DFT results

Ti2RuRh in P4/mmm; DFT (r2SCAN); cell volume V 58.16 Å³; number of formula units Z 1
Na2SrI4 in C2/m; DFT (r2SCAN); volume of the conventional unit cell 569.9 Å³; number of formula units Z 2
Mg2AgBr5 in Cmcm; PET-MAD-S 1.6 (machine-learned potential); unit cell volume 886.1 Å³; number of atoms in the cell 32
CoPtSi2 in Pmc21; DFT (r2SCAN); unit cell volume (Z = 2) 105.5 Å³